r²SCAN predicts that RhPtO4 (I4_1md, No. 109) has a 5d-projected electron count per Pt site in the occupied bands of 7.5, an occupied Pt 5d band center relative to the Fermi level of -4.77 eV, a 4d-projected electron count per Rh site in the occupied bands of 7.0, an occupied Rh 4d band center relative to the Fermi level of -3.59 eV, a 2p-projected electron count per O site in the occupied bands of 4.8 and an occupied O 2p band center relative to the Fermi level of -4.73 eV.